First-principles data

Within r²SCAN+rVV10 with HSE06 band edges, I4/mmm Sr4As2O(001) on F-43m GaAs(100) is found to have a VBM of the film relative to the substrate of -0.720 eV and a CBM of the film relative to the substrate of -0.278 eV.